First-principles data

* ordered GeI$_{0.5}$Br$_{1.5}$ in C2/m: HSE theoretical min. direct gap 2.78 eV, theoretical band gap including spin-orbit coupling 2.63 eV, theoretical smallest direct gap including spin–orbit coupling (SOC) 2.66 eV
* Li$_4$CuTaO$_6$ in C2: HSE theoretical min. direct gap 2.98 eV, theoretical band gap including spin-orbit coupling 2.93 eV
* LiBi$_2$InO$_6$ in R3: HSE theoretical min. direct gap 2.21 eV, theoretical band gap including spin-orbit coupling 1.86 eV, theoretical smallest direct gap including spin–orbit coupling (SOC) 2.17 eV
* LiYOTe in P4/nmm: HSE theoretical min. direct gap 3.04 eV, theoretical band gap including spin-orbit coupling 2.24 eV, theoretical smallest direct gap including spin–orbit coupling (SOC) 2.75 eV
* Na3AuTe2 in R-3c: r²SCAN+rVV10 theoretical min. direct gap 2.59 eV, theoretical band gap including spin-orbit coupling 2.24 eV
* C$_{17}$H$_{14}$O in P$\bar{1}$: HSE theoretical min. direct gap 2.70 eV, theoretical band gap including spin-orbit coupling 2.68 eV
* double perovskite La$_2$MgSnO$_6$: HSE theoretical min. direct gap 6.02 eV, theoretical band gap including spin-orbit coupling 5.78 eV, theoretical smallest direct gap including spin–orbit coupling (SOC) 5.99 eV
* Ni$_2$CoV$_3$(PO$_4$)$_6$ in P1: HSE theoretical min. direct gap 1.40 eV